compound & method & remark & work of separation [J m⁻²] \\
\hline
magnesium(0001) (P6$_{3}$/mmc) deposited on BaSiN$_{2}$(010) (Cmce) & r²SCAN+rVV10 & this method failed a lab check: work of separation & 0.396 \\